DFT results

Q: What does r²SCAN+rVV10 give for BaAg2Te2 (Pnma)?
A: The unit cell volume (20 atoms) is 593.6 Å³ and the volume per atom is 29.68 Å³.

Task: estimate the LDA result for BaSr (P-6m2).
Answer: unit cell volume 102.5 Å³ and number of formula units Z 1

Q: What does MACE-MPA-0 (machine-learned potential) give for PbSbO2Cl (Cmcm)?
A: The unit cell volume is 399.3 Å³ and the number of formula units Z is 4.

Task: estimate the r2SCAN result for Hf3TiRh4Si4 (Pm).
Answer: unit cell volume (12 atoms) 183.8 Å³ and volume per atom 15.32 Å³